Computed values

Calculations on TiTaC2 (R-3m) with GGA-PBEsol yield a volume of the conventional unit cell (hexagonal axes) of 251.3 Å³ and a number of atoms in the cell of 24.
With SevenNet-l3i5 (machine-learned potential), we obtain for Fe5MnNi6 (Immm) a volume of the conventional unit cell of 269.8 Å³, a number of atoms in the cell of 24 and a volume per atom of 11.24 Å³.
With GGA-PBE, we obtain for rocksalt BaS (Fm-3m) a volume of the conventional unit cell (Z = 4) of 269.1 Å³.
With GGA-PBE, we obtain for YNbPtZn (Pm) a volume of the conventional unit cell (4 atoms) of 78.17 Å³.
Calculations on MoO3 (P212121) with HSE06 yield a volume of the conventional unit cell of 198.4 Å³ and a number of atoms in the cell of 16.
With r²SCAN+rVV10, we obtain for K3NaSn3Se8 (P4/nbm) a volume of the conventional unit cell of 899.4 Å³ and a number of formula units Z of 2.
Calculations on RaMgGeTe4 (I-4) with HSE06+D3 yield a volume of the conventional unit cell of 495.6 Å³ and a number of formula units Z of 2.
Calculations on BiVSiO6 (P-6c2) with r²SCAN+rVV10 yield a volume of the conventional unit cell of 236.2 Å³ and a number of formula units Z of 2.
With r²SCAN, we obtain for GdInO3 (P63/mmc) a volume of the conventional unit cell (10 atoms) of 145.1 Å³.
Calculations on δ-VN with LDA yield a volume of the conventional unit cell (Z = 4) of 66.07 Å³.
With GGA-PBEsol, we obtain for ScZr2Al3 (Imma) a volume of the conventional unit cell (24 atoms) of 450.7 Å³.
With PET-OMat-S (machine-learned potential), we obtain for CsHgBr3 (Pm-3m) a volume of the conventional unit cell (5 atoms) of 183.9 Å³.
With GGA-PBEsol, we obtain for Al6P5As (P-4m2) a volume of the conventional unit cell of 250.3 Å³, a number of atoms in the cell of 12 and a volume per atom of 20.86 Å³.
With r²SCAN, we obtain for Ir16Si15Sb (Cm) a volume of the conventional unit cell of 926.7 Å³ and a number of atoms in the cell of 64.
Calculations on NbMoS4 (R3m) with PBE+D3(BJ) yield a volume of the conventional unit cell (hexagonal axes) of 317.9 Å³ and a number of formula units Z of 3.
Calculations on In2Ga2N3As (P3m1) with optB86b-vdW yield a volume of the conventional unit cell of 130.6 Å³ and a number of formula units Z of 1.
Calculations on CaFe5As3 (P21/m) with r²SCAN+rVV10 yield a volume of the conventional unit cell (18 atoms) of 269.1 Å³.
Calculations on CsZnTiOF5 (Imma) with HSE06 yield a volume of the conventional unit cell (Z = 4) of 564.8 Å³.
With HSE06, we obtain for monoclinic HfMo2O8 (C2/c) a volume of the conventional unit cell (Z = 4) of 572.1 Å³ and a volume per atom of 13.00 Å³.
With r²SCAN, we obtain for rock-salt ScAs (Fm-3m) a volume of the conventional unit cell of 164.1 Å³ and a number of formula units Z of 4.
With BLYP+SOC, we obtain for CuIn2PSe2 (I-4m2) a volume of the conventional unit cell of 329.6 Å³, a number of atoms in the cell of 12 and a volume per atom of 27.46 Å³.
Calculations on L10 NiCu with EAM (force field) yield a volume of the conventional unit cell of 23.10 Å³, a number of formula units Z of 1 and a volume per atom of 11.55 Å³.
With r²SCAN, we obtain for BaZn3O4 (Pnma) a volume of the conventional unit cell (32 atoms) of 450.9 Å³ and a volume per atom of 14.09 Å³.
Calculations on Rb2K3NaO2Te (Pmm2) with SCAN+rVV10 (remark: doubtful: the cell isn't fully relaxed) yield a volume of the conventional unit cell of 291.8 Å³ and a number of atoms in the cell of 9.
With LDA, we obtain for MnCo3Ga4 (P4/mmm) a volume of the conventional unit cell of 91.92 Å³, a number of atoms in the cell of 8 and a volume per atom of 11.49 Å³.
Calculations on NaLaRhH6 (P42/mmc) with r²SCAN+rVV10 yield a volume of the conventional unit cell of 191.3 Å³ and a number of atoms in the cell of 18.
Calculations on Hf2CoPdGe2 (P3m1) with LDA yield a volume of the conventional unit cell of 93.92 Å³, a number of atoms in the cell of 6 and a volume per atom of 15.65 Å³.
With r²SCAN, we obtain for Sr5Ti2N6 (P-1) a volume of the conventional unit cell of 456.0 Å³ and a number of atoms in the cell of 26.
Calculations on Cd5ZnSSe5 (Pm) with PET-OMat-S (machine-learned potential) yield a volume of the conventional unit cell of 337.4 Å³ and a number of atoms in the cell of 12.
With GGA-PBE, we obtain for Si2CGe (R3m) a volume of the conventional unit cell (hexagonal axes) of 184.4 Å³ and a number of formula units Z of 3.
Calculations on MgSnO2 (Pmm2) with GGA-PBE yield a volume of the conventional unit cell (16 atoms) of 311.4 Å³.
With r²SCAN+SOC, we obtain for MgZr3Zn2NiAl2 (Amm2) a volume of the conventional unit cell of 310.9 Å³, a number of formula units Z of 2 and a volume per atom of 17.27 Å³.